{"formula": "BaCuSnP", "sg": "P4/nmm, tetragonal", "xc": "r2SCAN+rVV10", "enthalpy of formation [eV atom⁻¹]": -0.61}
{"formula": "interface between CdTa and HfO2", "xc": "DFT (r2SCAN)", "remark": "a learned potential made the glass", "workfunction of the detached gate metal [eV]": 3.828, "work per unit area to separate the interface without relaxation [J/m^2]": 0.933}
{"formula": "ScNbO4", "sg": "Pnc2, orthorhombic", "case": "hydrogen interstitial (H_i)", "xc": "r2SCAN with HSE06 band edges", "no. of unpaired electrons for defect charge +1": 0.00, "no. of unpaired electrons for defect charge 0": 1, "no. of unpaired electrons for defect charge -1": 0.00}
{"formula": "C9H7P3", "sg": "P-1, triclinic", "case": "+1% equibiaxial strain in (001)", "xc": "DD-RSH-CAM", "calculated band gap [eV]": 2.76}